First-principles data

| crystal | space group | functional | cell volume V [Å³] | number of formula units Z |
|---|---|---|---|---|
| monoclinic Ag2Rh3O8 (silver rhodium oxide) | C2/m, No. 12 | r2SCAN meta-GGA | 322.4 | 2 |